[r2SCAN meta-GGA] Hf₂N₃Zr₂ in C2/m, Sn as a dilute alloying solute: solution energy of Sn relative to its pure element = 4.00 eV, E_sol(Sn) at the solubility limit = 5.38 eV, relaxation volume of the Sn solute = 5.3 Å3